Compound & Symmetry & System & Functional & Result \\
\hline
Y2Pt3Cu & R-3m & - & GGA-PBEsol & ρ_0λ within the basal plane 18.14 10⁻¹⁶ Ω m²; c-axis resistivity scaling figure of merit (ρ_0λ) 9.904 10⁻¹⁶ Ω m²; Poisson's ratio ν_H in the Hill approximation 0.302; aggregate compressional wave velocity V_P 4.506 km s⁻¹; transverse acoustic velocity v_T in polycrystalline form 2.401 km s⁻¹; θ_D from the mean sound velocity 306.8 K \\
SrSi2 & R-3m & - & GGA-PBEsol & ρ_0λ within the basal plane 31.95 10⁻¹⁶ Ω m²; c-axis resistivity scaling figure of merit (ρ_0λ) 59.57 10⁻¹⁶ Ω m²; ΔE (vs. I41/amd phase) 35.62 meV atom⁻¹; Poisson's ratio ν_H in the Hill approximation 0.241; aggregate compressional wave velocity V_P 5.749 km s⁻¹; transverse acoustic velocity v_T in polycrystalline form 3.357 km s⁻¹ \\
RuPt2Li & P4/mmm & on the lattice of RuPt2Au & GGA-PBEsol & ρ_0λ within the basal plane 5.512 10⁻¹⁶ Ω m²; c-axis resistivity scaling figure of merit (ρ_0λ) 22.75 10⁻¹⁶ Ω m² \\
Ti4HfRu & P4/mmm & - & GGA-PBEsol & ρ_0λ within the basal plane 7.386 10⁻¹⁶ Ω m²; c-axis resistivity scaling figure of merit (ρ_0λ) 19.91 10⁻¹⁶ Ω m²; Poisson's ratio ν_H in the Hill approximation 0.302; aggregate compressional wave velocity V_P 5.300 km s⁻¹; transverse acoustic velocity v_T in polycrystalline form 2.824 km s⁻¹; θ_D from the mean sound velocity 368.3 K \\